Calculated properties

When lanthanum metaborate in No. 14 is calculated with r²SCAN, the net moment is 0.00 μB per formula unit.
When CaNiO3 in No. 2 is calculated with r²SCAN+U, the magnetic moment per formula unit is 0.00 μB.